First-principles data

tetragonal Al3Ni2W (P4/mmm, no. 123)
functional: r²SCAN+rVV10
remark: doubtful: it includes the strain energy of another functional's geometry
formation energy: -0.43 eV per atom

orthorhombic SrBa3O4 (Cmmm, no. 65)
functional: DFT (r2SCAN)
hole Frohlich coupling: 5.06
hole polaron binding: 270 meV
mean longitudinal polar phonon: 50 meV

ZrNbMn2Ge2 (P4mm)
functional: DFT (r2SCAN)
formation energy: -0.51 eV per atom

YCoCuGe2 (I-4m2)
functional: DFT (r2SCAN)
nearest neighbours (Co–Ge): 2.39 Å
nearest neighbours (Cu–Ge): 2.39 Å
nearest neighbours (Y–Ge): 3.10 Å

hexagonal RhPtO2 (P63/mmc, no. 194)
functional: DFT (r2SCAN)
formation energy: -0.72 eV per atom

hafnon (hafnium orthosilicate), P–vacancy complex (P_Si–V_Hf)
functional: hybrid DFT (HSE06)
remark: P_Si–v_Hf(-5) may not be converged; P_Si–v_Hf can rearrange into a lower defect
metastable transition level above valence band (-4/-5): 5.32 eV
metastable transition level below conduction band (-4/-5): 1.92 eV

amorphous Sc2O3, interstitial O, mean over sites
functional: hybrid DFT (HSE06)
remark: this method missed its lab check; a learned potential made the glass; only 1 of 6 sites gave a value
vertical level above valence band (charge 0 to +1): -0.39 eV
vertical level below conduction band (charge 0 to +1): 5.71 eV
vertical level above valence band (charge 0 to -1): 5.76 eV
vertical level below conduction band (charge 0 to -1): -0.25 eV
vertical level above valence band (charge -1 to 0): 0.00 eV
vertical level below conduction band (charge -1 to 0): 5.59 eV

In2PuCl6 (P21/c)
functional: r²SCAN+U
magnetisation: 0.16 T